* cubic perovskite NiCaH3: r2SCAN spectral width of the transparent region above the lowest plasmon frequency 0.12 eV, width of the hyperbolic energy window 0.00 eV, metric chroma (C*) 17, CIE L* 44, CIELAB a* 6, yellowness (b*) -16